Calculated properties

MgNiSn₂ in Cmmm, orthorhombic, (100)-oriented surface, film 4.6 angstroms in thickness by PBEsol+DMFT → γ 4.896 mJ/(mol K²)
Sc₃Pt₃Zn₂ in P6₃/mcm, hexagonal by r²SCAN → convex hull distance ΔE_hull 87 meV atom⁻¹, cohesive energy of the solid 5.01 eV per atom, D(EF) 0.59 per eV per atom, γ_band 11.04 mJ/(mol K²), D_calc 9.90 g/cm^3, DFT+SOC formation energy -0.984 eV per atom